DFT results

Q: What does DFT-r2SCAN give for Ti2VGaC (No. 123)?
A: The states at the Fermi level is 0.26 per eV per atom.

Q: What does DFT-r2SCAN give for MgV4Rh5 (No. 123)?
A: The states at the Fermi level is 0.77 per eV per atom.